- Ti3VC2P2 in P-6m2, P-6m2 order with 20% unlike pairs: HSE06 (remark: doubtful: it includes the strain energy of another functional's geometry) E − E(P3m1 ordering) -0.464 meV atom⁻¹